Computed values

crystal, symmetry, system, theory, remark, result
Pd3S(001)/ZnSiN2(010), -, -, r2SCAN+rVV10, this method failed a lab check: work of separation, work of separation 1.57 J m⁻²
cubic CaAg2La intermetallic, Fm-3m, -, GGA-PBEsol, without LO-TO splitting, highest phonon wavenumber at q = 0 (without LO–TO splitting) 168 cm^-1
orthorhombic CdCu2SiSe2S2, Fmm2, -, r²SCAN, -, mean atoms-in-molecules (AIM) charge on Cu 0.48 e; mean atoms-in-molecules (AIM) charge on Cd 0.89 e; mean atoms-in-molecules (AIM) charge on Si 2.38 e; mean atoms-in-molecules (AIM) charge on Se -0.96 e; mean atoms-in-molecules (AIM) charge on S -1.15 e
NaSmSe2, #166, Mg substitutional on Sm, r2SCAN+rVV10 with HSE06 band edges, -, "zero-phonon line for electron capture in charge state 0 2.15 eV; relaxation energy for electron capture in charge state 0 0.54 eV; ⟨ħω⟩ (e⁻ capture, initial q = 0) 19 meV; lower-bound estimate of the Huang–Rhys parameter S for electron trapping in charge state 0 28.8; classical barrier for nonradiative electron capture in the 0 charge state 1.19 eV; emission peak energy for radiative electron capture in charge state 0 1.61 eV"
orthorhombic Cs3NaSn4 intermetallic, Cmcm, -, r²SCAN, -, mean atoms-in-molecules (AIM) charge on Cs 0.71 e; mean atoms-in-molecules (AIM) charge on Na 0.79 e; mean atoms-in-molecules (AIM) charge on Sn -0.73 e
trigonal strontium molybdenum fluoride SrMoF6, P312, (11-20)-plane biaxial strain: +1.6%, r²SCAN, "doubtful: the cells may differ in a second way, such as a distortion that only some of them made, so their differences needn't come from the stated change", wavenumber of the lowest-lying optical phonon at the Brillouin zone centre (negative if imaginary) 41.92 cm^-1
tetragonal calcium zinc nitride Ca2ZnN2, I4/mmm, electrons, r2SCAN+SOC, "The undoped crystal's own electrons and holes change the coefficient by 10 μV/K or more up to 10¹⁹ per cm³ at 900 K, and the second set's often at heavier doping and lower temperature too. Those values hang on the gap, and on giving electrons and holes the same relaxation time. r2SCAN usually makes a gap too narrow. HSE06 gives these bands a gap of 1.63 eV", largest ratio of power factor to scattering time at 300 K 21 ×10¹⁰ W/(m K² s); largest ratio of power factor to scattering time at 600 K 40 ×10¹⁰ W/(m K² s); largest ratio of power factor to scattering time at 900 K 59 ×10¹⁰ W/(m K² s)
monoclinic iridium bismuth antimonide IrBiSb, P21/c, -, r²SCAN, -, occupation n_5d per Ir atom 8.1; occupied Ir 5d band center relative to the valence band maximum -3.03 eV; occupation n_6s per Bi atom 1.8; occupied Bi 6s band center relative to the valence band maximum -11.19 eV; occupation n_6p per Bi atom 3.2; occupied Bi 6p band center relative to the valence band maximum -3.22 eV
trigonal W2TaSe2S4, P3m1, -, r2SCAN+rVV10, -, avg. Bader vol. (Ta) 13.1 Å^3; avg. Bader vol. (W) 13.2 Å^3; avg. Bader vol. (Se) 25.5 Å^3; avg. Bader vol. (S) 22.3 Å^3
tetragonal CaAl4 intermetallic, I4/mmm, -, r²SCAN, -, nearest-neighbour Al–Al distance 2.55 Å; shortest Ca–Al distance 3.32 Å
hexagonal sodium strontium gallium phosphide Na3Sr3GaP4, P63mc, -, r2SCAN+rVV10, -, principal EFG component Vzz at the Na site 1.18 ×10²¹ V/m²; quadrupole asymmetry parameter for sodium 0.82; magnitude of the Na quadrupole coupling constant 2.97 MHz; max. NQR freq. (Na) 1.64 MHz; principal EFG component Vzz at the Sr site -3.18 ×10²¹ V/m²; quadrupole asymmetry parameter for strontium 0.92
orthorhombic yttrium mercury selenide Y4HgSe2, Cmcm, -, HSE, -, calculated energy band gap 0.00 eV
tetragonal Nb3MoRu2 intermetallic, P4/mmm, -, r²SCAN, -, calculated energy band gap 0.00 eV
monoclinic Mg7Si4O16H2, C2, -, B3LYP, -, enthalpy of formation -2.84 eV per atom
tetragonal Hf2Co2Ag intermetallic, P4/mbm, -, LDA (VWN), -, electronic density of states near the Fermi level (within about 0.2 eV) 0.778 states/eV per atom
cubic strontium zinc oxide Sr3ZnO, Pm-3m, -, r2SCAN+rVV10, -, magnetic moment 0.00 μ_B/atom
monoclinic RhNa2H2F8, C2/m, -, HSE, -, largest sphere-integrated Rh moment magnitude 0.61 μB
orthorhombic nickel platinum germanide Ni5Pt6Ge, Immm, -, r²SCAN, -, enthalpy of formation -0.17 eV per atom
Ca2Rh3Ir2B4, Fmmm, -, r²SCAN, -, cell volume per atom 13.7 Å³ per atom
cubic ZrAg2Zn intermetallic, F-43m, -, r²SCAN, -, absorption cross section per unit volume of a small sphere in water from 400 to 700 nm 22 μm²/μm³; absorption cross section per unit volume of a small sphere in water from 700 to 1350 nm 6.5 μm²/μm³
monoclinic manganese cobalt phosphide MnCoP2, P21/m, -, r²SCAN, -, 3d-projected local density of states at the Fermi level per eV per manganese atom 0.81; 3d-projected local density of states at the Fermi level per eV per cobalt atom 0.56; 3p-projected local density of states at the Fermi level per eV per phosphorus atom 0.13
rhombohedral rubidium lithium aluminum chloride RbLiAl2Cl8, R-3, -, r2SCAN+rVV10 shifted to the HSE06 gap, -, direct absorption edge (α = 1 μm⁻¹) 7.15 eV; calculated onset energy in excess of the band gap Eg 0.13 eV; direct absorption edge (α = 10 μm⁻¹) 7.87 eV; absorption coefficient at 589 nm from direct transitions 0.00 per μm; limiting efficiency of a 0.5-micrometre-thick solar cell based on the direct absorption spectrum 0.0 %
tetragonal Mg2SeTe, I-42d, at 4.5 GPa, r²SCAN, -, wavenumber of the lowest-lying optical phonon at the Brillouin zone centre (negative if imaginary) 55.09 cm^-1; average lattice thermal conductivity at 300 K 6.192 W m-1 K-1; lattice contribution to the thermal conductivity normal to the c axis at 300 K 6.287 W m-1 K-1; lattice thermal conductivity parallel to c (300 K) 6.000 W m-1 K-1; average lattice thermal conductivity of the isotopically pure crystal at 300 K 6.397 W m-1 K-1
monoclinic potassium plutonium hafnium selenide K2Pu2HfSe6, C2/m, -, r2SCAN+rVV10 shifted to the HSE06 gap, -, calculated onset energy in excess of the band gap Eg 0.09 eV; direct absorption edge (α = 10 μm⁻¹) 2.89 eV; absorption coefficient at 589 nm from direct transitions 0.00 per μm; limiting efficiency of a 0.5-micrometre-thick solar cell based on the direct absorption spectrum 15.7 %
trigonal potassium sodium protactinium chloride KNaPaCl6, P-31c, -, HSE, -, calculated energy band gap 3.48 eV
zircon-type hafnium(IV) silicate, -, hydrogen interstitial paired with boron on the silicon site (H_i–B_Si), r²SCAN, -, metastable charge-state transition level (-/0) referenced to the VBM 5.89 eV; metastable charge-state transition level (2-/-) referenced to the VBM 3.81 eV
kieserite-type ZnSeO4·H2O, -, evaluated at temperature T = 300 K, r²SCAN, -, isochoric heat capacity per unit volume 2.42 MJ/(m³ K)
monoclinic Zn2Ba2AsPO, Cm, evaluated at temperature T = 300 K, r²SCAN, -, phonon frequency below which 50% of the heat is carried 42 cm^-1; phonon frequency below which 90% of the heat is carried 97 cm^-1
tetragonal scandium ruthenium indium boride Sc2Ru5InB2, P4/mbm, -, r²SCAN, -, calculated energy band gap 0.00 eV
α-molybdic anhydride, Pnma, -, r2SCAN+rVV10, -, c-axis electron effective mass 0.61 mₑ; conduction-band effective mass along b 0.92 mₑ
TiSn3Se8, -, "sheet, -0.75% uniaxial strain in its plane, at right angles to a shortest lattice vector", HSE, -, valence band maximum below the vacuum level 6.26 eV
tetragonal cesium silver oxide CsAgO, I4/mmm, "lead on the silver site (PbAg), 1 of 12 replaced", HSE, -, substitution energy E_sub 0.45 eV